Calculated properties

Task: estimate the DFT-r2SCAN result for Ag6ZnIn [P4/mmm, no. 123].
Answer: (ρλ)_max (worst transport axis) 10.5 ×10⁻¹⁶ Ω m²

Q: What does DFT-r2SCAN give for MoPd12Sn3 [P4/mmm]?
A: The (ρλ)_max (worst transport axis) is 52.9 ×10⁻¹⁶ Ω m² and the current spin polarisation P is 28 %.

Q: What does DFT-r2SCAN give for Ba2Pd6PtGe [C2/m]?
A: The (ρλ)_max (worst transport axis) is 50.4 ×10⁻¹⁶ Ω m².

Task: estimate the DFT-r2SCAN result for SrIr4Ga6 [P-6m2, no. 187].
Answer: (ρλ)_max (worst transport axis) 33.0 ×10⁻¹⁶ Ω m²

Q: What does DFT-r2SCAN give for Sr2Zn2In [Cmmm, no. 65]?
A: The (ρλ)_max (worst transport axis) is 45.0 ×10⁻¹⁶ Ω m².

Q: What does r²SCAN+rVV10 give for Ba2Pd3As2 [P21/c, no. 14]?
A: The (ρλ)_max (worst transport axis) is 212 ×10⁻¹⁶ Ω m².

Task: estimate the r²SCAN+rVV10 result for Np2AuSb4 [P-4m2, no. 115].
Answer: (ρλ)_max (worst transport axis) 55.2 ×10⁻¹⁶ Ω m²

Task: estimate the DFT-r2SCAN result for Ti6SnBi [Amm2].
Answer: (ρλ)_max (worst transport axis) 39.2 ×10⁻¹⁶ Ω m²

Task: estimate the r²SCAN+rVV10 result for Ag6SbBr12 [R-3, no. 148].
Answer: (ρλ)_max (worst transport axis) 295 ×10⁻¹⁶ Ω m²

Task: estimate the DFT-r2SCAN result for Zr2CoRu5B2 [P4/mbm, no. 127].
Answer: (ρλ)_max (worst transport axis) 25.4 ×10⁻¹⁶ Ω m² and current spin polarisation P 30 %

Task: estimate the DFT-r2SCAN result for La8CoRuPd2 [P2/m].
Answer: (ρλ)_max (worst transport axis) 31.1 ×10⁻¹⁶ Ω m²

Task: estimate the DFT-r2SCAN result for V4Cr [R-3m, no. 166].
Answer: (ρλ)_max (worst transport axis) 7.68 ×10⁻¹⁶ Ω m² and current spin polarisation P 27 %

Task: estimate the DFT-r2SCAN result for NiAu14In [Amm2, no. 38].
Answer: (ρλ)_max (worst transport axis) 17.0 ×10⁻¹⁶ Ω m²

Q: What does DFT-r2SCAN give for Ni3CuAl2 [Cmmm, no. 65]?
A: The (ρλ)_max (worst transport axis) is 21.6 ×10⁻¹⁶ Ω m².

Task: estimate the DFT-r2SCAN result for Er2Fe12P7 [Pm, no. 6].
Answer: (ρλ)_max (worst transport axis) 52.6 ×10⁻¹⁶ Ω m² and current spin polarisation P 18 %

Task: estimate the DFT-r2SCAN result for Ca2TiRh5Si2 [P4/mbm, no. 127].
Answer: (ρλ)_max (worst transport axis) 46.8 ×10⁻¹⁶ Ω m²

Q: What does DFT-r2SCAN give for Zr2Rh2Sn [P4/mbm]?
A: The (ρλ)_max (worst transport axis) is 26.9 ×10⁻¹⁶ Ω m².

Task: estimate the DFT-r2SCAN result for MgZn2-type TbRe2.
Answer: (ρλ)_max (worst transport axis) 15.0 ×10⁻¹⁶ Ω m²

Q: What does DFT-r2SCAN give for La6Co2Zn [Immm, no. 71]?
A: The (ρλ)_max (worst transport axis) is 36.6 ×10⁻¹⁶ Ω m² and the current spin polarisation P is 2 %.

Task: estimate the DFT-r2SCAN result for RhPd6Au [P4/mmm].
Answer: (ρλ)_max (worst transport axis) 13.5 ×10⁻¹⁶ Ω m² and current spin polarisation P 11 %

Q: What does r²SCAN+rVV10 give for La7NBr12 [R-3, no. 148]?
A: The (ρλ)_max (worst transport axis) is 217 ×10⁻¹⁶ Ω m² and the current spin polarisation P is -88 %.

Q: What does DFT-r2SCAN give for ScCu2Zn2Ga2 [C2/m]?
A: The (ρλ)_max (worst transport axis) is 17.4 ×10⁻¹⁶ Ω m².

Task: estimate the DFT-r2SCAN result for LuCo6Ge6 [P6/mmm].
Answer: (ρλ)_max (worst transport axis) 55.7 ×10⁻¹⁶ Ω m²

Q: What does DFT-r2SCAN give for Mg5CuGa4 [P4/mmm, no. 123]?
A: The (ρλ)_max (worst transport axis) is 9.56 ×10⁻¹⁶ Ω m².

Q: What does DFT-r2SCAN give for Ca4Pd2Au5 [P2/m, no. 10]?
A: The (ρλ)_max (worst transport axis) is 25.8 ×10⁻¹⁶ Ω m².

Q: What does DFT-r2SCAN give for NiGa2Al6 [P-62m, no. 189]?
A: The (ρλ)_max (worst transport axis) is 21.4 ×10⁻¹⁶ Ω m².

Task: estimate the DFT-r2SCAN result for Sr2Ni3GaGe4 [P-4m2, no. 115].
Answer: (ρλ)_max (worst transport axis) 25.5 ×10⁻¹⁶ Ω m²

Q: What does r²SCAN+rVV10 give for Y4SbSe2 [Cmcm, no. 63]?
A: The (ρλ)_max (worst transport axis) is 37.6 ×10⁻¹⁶ Ω m².

Task: estimate the DFT-r2SCAN result for U2Al3C4 [P63/mmc, no. 194].
Answer: (ρλ)_max (worst transport axis) 301 ×10⁻¹⁶ Ω m²

Q: What does DFT-r2SCAN give for La4AuGeO [Cmcm, no. 63]?
A: The (ρλ)_max (worst transport axis) is 44.4 ×10⁻¹⁶ Ω m².

Q: What does DFT-r2SCAN give for Zr2CoZn [P4/mmm, no. 123]?
A: The (ρλ)_max (worst transport axis) is 33.7 ×10⁻¹⁶ Ω m².

Task: estimate the DFT-r2SCAN result for Sc3AsSe2 [Immm, no. 71].
Answer: (ρλ)_max (worst transport axis) 18.4 ×10⁻¹⁶ Ω m²